Computed values

When LaTaON2 (space group P21/c) is calculated with DFT (r2SCAN), the Froehlich coupling parameter of the electron polaron is 1.33, the electron polaron binding energy is 99 meV, the electron-polaron mass m$_{pol}$ is 0.93 m_e, the hole Fröhlich coupling constant is 2.30, the stabilisation energy of the hole polaron is 172 meV and the m* (hole polaron) is 3.6 m_e. We ran hybrid DFT (HSE06) on As$_{2}$P (space group Cm) and found that its calculated E$_{g}$^dir is 0.74 eV and its calculated E$_{g}$ (with SOC) is 0.66 eV. When Re9Al8Si10 (space group I4mm) is calculated with DFT-PBEsol, the total magnetic moment per atom is 0.0 μB per atom. When Ge$_{4}$Si$_{3}$Sn$_{5}$ (space group Cm) is calculated with DFT (LDA), the electronic density of states near the Fermi level (within about 0.4 eV) is 0.136 states/eV per atom. We ran hybrid DFT (HSE06) on C$_{2}$H$_{8}$CdN$_{4}$O$_{8}$Re$_{2}$S$_{2}$ (space group P$\bar{1}$) and found that its calculated E$_{g}$^dir is 4.03 eV, its calculated E$_{g}$ (with SOC) is 4.00 eV and its calculated minimum vertical band gap in the presence of SOC is 4.00 eV. When C5H9Cl5MoNO2 (space group P21) is calculated with r2SCAN+rVV10, the elastic tensor component C$_{46}$ is 1.3 GPa. We ran DFT (r2SCAN) on CuInZrS3 (space group P21/m) and found that its electric field gradient V$_{zz}$ at Cu is 2.11 ×10²¹ V/m², its η of the EFG at Cu is 0.20, its Cu quadrupolar coupling magnitude is 11.2 MHz, its highest ν$_{NQR}$(Cu) is 5.65 MHz, its electric field gradient V$_{zz}$ at In is 2.00 ×10²¹ V/m² and its η of the EFG at In is 0.94. We ran DFT (r2SCAN) on AlMg$_{3}$Pd$_{4}$ (space group Im$\bar{3}$m) and found that its electronic density of states near the Fermi level (within about 0.4 eV) is 0.372 states/eV per atom and its excess enthalpy over a mechanical mixture of Pm$\bar{3}$m PdAl and Pm$\bar{3}$m PdMg is -16.24 meV atom⁻¹. We ran r2SCAN+rVV10 on AlSnTe$_{3}$Tl (space group Cmcm) and found that its 5p orbital population per Sn atom (occupied states) is 1.9, its 5s orbital population per Te atom (occupied states) is 1.7, its centre of gravity of the occupied Te 5s states with respect to the top of the valence band is -11.53 eV, its 5p orbital population per Te atom (occupied states) is 4.3 and its centre of gravity of the occupied Te 5p states with respect to the top of the valence band is -3.06 eV. When W-ended tungsten carbide (0001) covered by lanthanum(111) is calculated with r2SCAN+rVV10 (remark: this method failed its lab check), the work of separation W$_{sep}$ is 2.78 J m-2, the work of adhesion (limited to the metal's work of cohesion) is 1.70 J m-2 and the contact angle θ is 0 degrees. When BiMg$_{2}$Pd$_{8}$ (space group Immm) is calculated with DFT (r2SCAN), the absorptive part of the interband relative permittivity at 0.5 eV is 74, the absorptive part of the interband relative permittivity at 0.75 eV is 52, the absorptive part of the interband relative permittivity at 1 eV is 37, the absorptive part of the interband relative permittivity at 1.25 eV is 32, the absorptive part of the interband relative permittivity at 1.5 eV is 26 and the absorptive part of the interband relative permittivity at 2 eV is 16. When Ni$_{4}$Pt$_{4}$W (space group I4/mmm) is calculated with DFT (r2SCAN), the magnetization is 0.20 T and the spin polarization at E$_{F}$ is -47 %. When CaTaIr (space group P4/nmm) is calculated with DFT (r2SCAN), the electric field gradient V$_{zz}$ at Ca is -1.28 ×10²¹ V/m², the η of the EFG at Ca is 0.00, the Ca quadrupolar coupling magnitude is 1.26 MHz, the highest ν$_{NQR}$(Ca) is 0.270 MHz, the electric field gradient V$_{zz}$ at Ta is 16.2 ×10²¹ V/m² and the η of the EFG at Ta is 0.00. We ran r2SCAN+rVV10 on AgBr$_{5}$MgTl$_{2}$ (space group Cmc2$_{1}$) and found that its formation energy per atom is -1.1 eV per atom. When Mo$_{8}$NO$_{15}$ (space group P$\bar{1}$) is calculated with DFT (r2SCAN), the total magnetic moment per atom is 0.0 μB per atom. We ran Boltzmann equation in r2SCAN on stannite CdCu$_{2}$SiTe$_{4}$ (temperature: 300) and found that its isotropic average of the lattice thermal conductivity tensor at room temperature (Boltzmann transport, r2SCAN meta-GGA) is 4.95 W m-1 K-1, its lattice contribution to the thermal conductivity along the least conducting axis at room temperature, calculated by solving the BTE with the r²SCAN functional is 4.28 W m-1 K-1, its κ$_{L}$ anisotropy (max/min) at room temperature from the r²SCAN phonon BTE is 1.23, its mean phonon Γ/ω at room temperature (r2SCAN BTE) is 1.48 % and its fraction of the phonon thermal conductivity carried by interband tunneling at room temperature (r2SCAN BTE) is 1.90 %. We ran a hydrogen-like model (on r2SCAN's band mass) on the Cu$_{i}$ defect in Cd$_{5}$O$_{6}$Zn (space group C2/m) (remark: a hydrogen-like estimate) and found that its donor level below the CBM is 0.00 eV. We ran DFT (r2SCAN) on Cu$_{6}$Sn$_{5}$Y$_{3}$ (space group Immm) and found that its nearest-neighbour bond length d(Cu–Sn) is 2.59 Å and its nearest-neighbour bond length d(Y–Cu) is 3.07 Å. We ran r2SCAN+SOC on free carriers (electrons) in B$_{2}$F$_{2}$O$_{3}$Pb (space group P31m) and found that its 600 K Seebeck coefficient when doped to 1e+18 carriers per cubic centimeter is -773 μV/K, its 600 K Seebeck coefficient when doped to 1e+19 carriers per cubic centimeter is -574 μV/K, its 600 K Seebeck coefficient when doped to 1e+20 carriers per cubic centimeter is -377 μV/K and its 600 K Seebeck coefficient when doped to 1e+21 carriers per cubic centimeter is -188 μV/K. When HfTi2ZrN4 (space group P3m1) is calculated with mBEEF, the electronic density of states near the Fermi level (within about 0.2 eV) is 0.336 states/eV per atom. When C on P's site in BaCaMgSbP (space group Cmc21) is calculated with r2SCAN+rVV10 with HSE06 band edges, the unpaired electron number in the q = 0 state is 1 and the unpaired electron number in the q = -1 state is 0.00. When BaDy2CuO5 (space group Pnma) is calculated with DFT (r2SCAN), the largest phonon frequency in the Brillouin zone is 610 1/cm, the ω$_{LO}$,max at Γ is 610 1/cm, the average phonon frequency ⟨ω⟩ is 279 1/cm, the Debye temperature θ$_{D}$ from the average phonon frequency is 536 K, the max. phononic bandgap width is 0 1/cm and the zero-point vibrational energy (ZPVE) is 51.9 meV atom⁻¹. We ran DFT (r2SCAN) on the (0001) facet of F$_{6}$MgPd (space group R$\bar{3}$) (a half layer of Mg termination above 3 F, from the bulk band edges) and found that its surface electron affinity χ is 8.1 eV. We ran r2SCAN+rVV10 on Cl$_{4}$MgS$_{5}$ (space group P1) and found that its mass density is 2.12 g/cm³, its decomposition energy ΔE$_{d}$ (compound minus competing phases) is 80 meV atom⁻¹ and its cohesive energy per atom is 2.92 eV per atom.